Calculated properties

Compound & Space group & Case & Theory & Result \\
\hline
YAgF$_4$ & P4/mmm, tetragonal & on the lattice of LaAgF4 & DFT-LDA & calculated energy band gap 2.3 eV \\
V5Ru4Pt & P4/mmm & - & r2SCAN meta-GGA & C11 348 GPa; C12 127 GPa; C13 185 GPa; C33 334 GPa; C44 97.1 GPa; C66 90.5 GPa \\